{"compound": "Zr4AgN2 (zirconium silver nitride)", "space_group": "Cmcm", "method": "r²SCAN", "volume of the unit cell [Å³]": 449.7, "number of atoms in the cell": 28}